Simulation summary

* ordered TaTe1.5S0.5 in P-1, #2: r²SCAN+rVV10 modulus of rigidity (G) 23.2 GPa, Young modulus 58.3 GPa, Poisson's ratio 0.25, mass per unit volume 8.45 g/cm^3, bulk modulus (K) 33.7 GPa, A^U 3.8